DFT results

At the r²SCAN level, Ni2Ga in Pnma, no. 62 (no spin) shows a calculated band gap of 0.0 eV.

According to r2SCAN+rVV10, Au5Ga4Sb3 in R-3m has a mean absorption of a small sphere in water from 700 to 1350 nm of 2.0 μm² per μm³ and a mean absorption of a small sphere in water from 400 to 700 nm of 10.4 μm² per μm³.